K2CrCl6 (#139) by r2SCAN+rVV10 => volumetric mass density 2.60 g/cc, decomposition energy (negative if stable) 28 meV atom⁻¹, cohesive energy 3.25 eV per atom, density of states at the Fermi level 0.14 per eV per atom
Hf2GeSiO8 (#82) by r2SCAN => volumetric mass density 8.10 g/cc, decomposition energy (negative if stable) 41 meV atom⁻¹, cohesive energy 6.77 eV per atom
TiVO3 (#161) by r2SCAN+U => volumetric mass density 4.69 g/cc, decomposition energy (negative if stable) 16 meV atom⁻¹
ZnCrO3 (#2) by r2SCAN+rVV10 => volumetric mass density 5.58 g/cc, cohesive energy 4.76 eV per atom
chalcopyrite CuAlS2 by r2SCAN => volumetric mass density 3.50 g/cc, decomposition energy (negative if stable) -62 meV atom⁻¹, cohesive energy 4.32 eV per atom; vs experimental value: density = 3.47 g/cm³ (chalcopyrite)
V5IrBe2 (#115), no spin by r2SCAN => volumetric mass density 7.99 g/cc, cohesive energy 5.04 eV per atom, density of states at the Fermi level 1.00 per eV per atom
Cs2KLaP2 (#72) by r2SCAN => volumetric mass density 3.55 g/cc, decomposition energy (negative if stable) 2 meV atom⁻¹, cohesive energy 2.98 eV per atom
CaGaSn (#194) by PBEsol => volumetric mass density 5.11 g/cc, density of states at the Fermi level 0.15 per eV per atom
Cs3LuCl6 (#167) by PBE => volumetric mass density 3.20 g/cc, decomposition energy (negative if stable) -18 meV atom⁻¹, cohesive energy 3.69 eV per atom
LuCo3 (#166) by r2SCAN => volumetric mass density 10.42 g/cc, decomposition energy (negative if stable) 12 meV atom⁻¹, cohesive energy 4.79 eV per atom
Sr2CrNbO6 (Fm-3m) by r2SCAN+U => volumetric mass density 5.63 g/cc, decomposition energy (negative if stable) -64 meV atom⁻¹
Pb2MnWO6 (#225) by r2SCAN+U => volumetric mass density 9.36 g/cc, decomposition energy (negative if stable) 39 meV atom⁻¹
Sr3YS4 (R-3m) by r2SCAN => volumetric mass density 3.90 g/cc, decomposition energy (negative if stable) 28 meV atom⁻¹, cohesive energy 5.05 eV per atom, density of states at the Fermi level 0.18 per eV per atom
RaBiO3 (#74) by r2SCAN => volumetric mass density 9.38 g/cc, cohesive energy 4.39 eV per atom, density of states at the Fermi level 0.174 per eV per atom
V3Mo2GaC4 (P63/mmc) by r2SCAN => volumetric mass density 7.17 g/cc, decomposition energy (negative if stable) 104 meV atom⁻¹, cohesive energy 6.19 eV per atom, density of states at the Fermi level 0.49 per eV per atom
zinc-blende ZnSe by r2SCAN => volumetric mass density 5.27 g/cc, cohesive energy 2.85 eV per atom; vs experimental value: density = 5.263 g/cm³, cohesive energy = 2.7 eV per atom (zincblende)
I (#152) by PBE => volumetric mass density 4.40 g/cc, decomposition energy (negative if stable) 24 meV atom⁻¹, cohesive energy 1.30 eV per atom; vs experimental value: I (I2 molecular solid, Cmce): density = 4.93 g/cm³ (298 K); I (orthorhombic, Cmce): cohesive energy = 1.11 eV per atom
ThS (#225) by r2SCAN+rVV10 => volumetric mass density 9.45 g/cc, cohesive energy 6.79 eV per atom, density of states at the Fermi level 0.62 per eV per atom; vs experimental value: density = 9.5 g/cm³ (cubic, 293 K), cohesive energy = 6.55 eV per atom (heat of atomization)
K3TaS4 (#217) by r2SCAN => volumetric mass density 3.04 g/cc, cohesive energy 4.25 eV per atom
Hg3Nb2Se4 (#44) by r2SCAN => volumetric mass density 8.48 g/cc, decomposition energy (negative if stable) 8 meV atom⁻¹, cohesive energy 3.37 eV per atom, density of states at the Fermi level 0.31 per eV per atom
MnPd3Be (Pm-3m) by r2SCAN => volumetric mass density 8.68 g/cc, decomposition energy (negative if stable) 290 meV atom⁻¹, cohesive energy 4.10 eV per atom, density of states at the Fermi level 0.06 per eV per atom
full-Heusler Ru2VGa by r2SCAN => volumetric mass density 10.06 g/cc, decomposition energy (negative if stable) -146 meV atom⁻¹, cohesive energy 5.57 eV per atom, density of states at the Fermi level 0.131 per eV per atom
LaMnSbO (#129) by r2SCAN => volumetric mass density 6.35 g/cc, decomposition energy (negative if stable) -104 meV atom⁻¹, cohesive energy 5.16 eV per atom
Cs2Cr3ThO12 (R3) by PBEsol => volumetric mass density 4.58 g/cc